DFT results

At the r²SCAN+U level, Mg₁₄FeVO₁₆ (Pmmm) shows a ⟨q_Bader⟩(Mg) of 1.74 e, a ⟨q_Bader⟩(Fe) of 1.39 e, a ⟨q_Bader⟩(V) of 1.46 e and a ⟨q_Bader⟩(O) of -1.70 e.